First-principles data

At the r2SCAN meta-GGA level, VCdNaO4 [Cmcm] shows a distance to the next valence band of 0.15 eV.
At the r2SCAN meta-GGA level, Ni3K2S4 [Fmmm] shows a distance to the next valence band of 0.15 eV.
At the r2SCAN+rVV10 level, CdTl2Rb2Br6 [C2/m] shows a distance to the next valence band of 0.37 eV.
According to r2SCAN meta-GGA, Sr2GeAsN [P2_1/m] has a distance to the next valence band of 0.44 eV.
According to r2SCAN meta-GGA, PaRbN2 [R-3m] has a distance to the next valence band of 0.10 eV.
At the r2SCAN+rVV10 level, ZnYRbBr6 [P312] shows a distance to the next valence band of 0.00 eV.
At the r2SCAN+rVV10 level, ScK3Sb2S6 [C2/m] shows a distance to the next valence band of 0.42 eV.
According to r2SCAN+rVV10, CsYBeSe3 [Cmcm] has a distance to the next valence band of 0.01 eV.
At the r2SCAN meta-GGA level, ordered Cd0.75Zn0.25O [Pmn2_1] shows a distance to the next valence band of 0.00 eV.
According to r2SCAN meta-GGA, Ti6Bi7YO24 [P1] has a distance to the next valence band of 0.27 eV.
According to r2SCAN meta-GGA, Zr3Ca5F22 [P2_12_12] has a distance to the next valence band of 0.00 eV.